half-Heusler PdSbY [#216] / DFT-r2SCAN / rms displacement along one axis at 0 K (Y): 0.038 Å / rms displacement along one axis at 0 K (Pd): 0.039 Å / rms displacement along one axis at 0 K (Sb): 0.035 Å
beta-F6Na2Th / DFT-r2SCAN / rms displacement along one axis at 0 K (Na): 0.075 Å / rms displacement along one axis at 0 K (Th): 0.030 Å / rms displacement along one axis at 0 K (F): 0.066 Å
AuLaSn [#216] / DFT-r2SCAN / rms displacement along one axis at 0 K (La): 0.035 Å / rms displacement along one axis at 0 K (Au): 0.038 Å / rms displacement along one axis at 0 K (Sn): 0.038 Å
BaBi2Al4O12 [I4/m] / DFT-r2SCAN / rms displacement along one axis at 0 K (Ba): 0.041 Å / rms displacement along one axis at 0 K (Bi): 0.026 Å / rms displacement along one axis at 0 K (Al): 0.043 Å / rms displacement along one axis at 0 K (O): 0.052 Å
BaCr2NiO8 [#148] / r2SCAN+U / rms displacement along one axis at 0 K (Ba): 0.041 Å / rms displacement along one axis at 0 K (Ni): 0.042 Å / rms displacement along one axis at 0 K (Cr): 0.039 Å / rms displacement along one axis at 0 K (O): 0.062 Å
AgAsBa [#194] / r2SCAN+rVV10 / rms displacement along one axis at 0 K (Ba): 0.040 Å / rms displacement along one axis at 0 K (Ag): 0.044 Å / rms displacement along one axis at 0 K (As): 0.045 Å
β-zirconium nitride iodide / r2SCAN+rVV10 / rms displacement along one axis at 0 K (Zr): 0.033 Å / rms displacement along one axis at 0 K (N): 0.052 Å / rms displacement along one axis at 0 K (I): 0.037 Å
Cs2NaInF6 [Fm-3m] / DFT-r2SCAN / rms displacement along one axis at 0 K (Cs): 0.044 Å / rms displacement along one axis at 0 K (Na): 0.066 Å / rms displacement along one axis at 0 K (In): 0.037 Å / rms displacement along one axis at 0 K (F): 0.070 Å
sphene (calcium titanium silicate) [#15] / DFT-r2SCAN / rms displacement along one axis at 0 K (Ca): 0.053 Å / rms displacement along one axis at 0 K (Ti): 0.040 Å / rms displacement along one axis at 0 K (Si): 0.040 Å / rms displacement along one axis at 0 K (O): 0.055 Å
CdSeO4·H2O [#14] / DFT-r2SCAN / rms displacement along one axis at 0 K (Cd): 0.043 Å / rms displacement along one axis at 0 K (H): 0.132 Å / rms displacement along one axis at 0 K (Se): 0.039 Å / rms displacement along one axis at 0 K (O): 0.066 Å
MgFeF4 [Cmmm] / r2SCAN+U / rms displacement along one axis at 0 K (Mg): 0.051 Å / rms displacement along one axis at 0 K (Fe): 0.042 Å / rms displacement along one axis at 0 K (F): 0.063 Å
Ru2Si2Th [#139] / DFT-r2SCAN / rms displacement along one axis at 0 K (Th): 0.030 Å / rms displacement along one axis at 0 K (Ru): 0.032 Å / rms displacement along one axis at 0 K (Si): 0.045 Å
pyrochlore Mn2O7Tm2 / r2SCAN+U / rms displacement along one axis at 0 K (Tm): 0.032 Å / rms displacement along one axis at 0 K (Mn): 0.033 Å / rms displacement along one axis at 0 K (O): 0.051 Å
Ba3CrZr2O9 [C2/m] / r2SCAN+U / rms displacement along one axis at 0 K (Ba): 0.035 Å / rms displacement along one axis at 0 K (Cr): 0.036 Å / rms displacement along one axis at 0 K (Zr): 0.031 Å / rms displacement along one axis at 0 K (O): 0.059 Å
Cu2GaAlTe4 [I-42m] / r2SCAN+rVV10 / rms displacement along one axis at 0 K (Cu): 0.051 Å / rms displacement along one axis at 0 K (Ga): 0.045 Å / rms displacement along one axis at 0 K (Al): 0.054 Å / rms displacement along one axis at 0 K (Te): 0.039 Å
CuScSe3Sr [#63] / DFT-r2SCAN / rms displacement along one axis at 0 K (Sr): 0.047 Å / rms displacement along one axis at 0 K (Cu): 0.051 Å / rms displacement along one axis at 0 K (Sc): 0.049 Å / rms displacement along one axis at 0 K (Se): 0.042 Å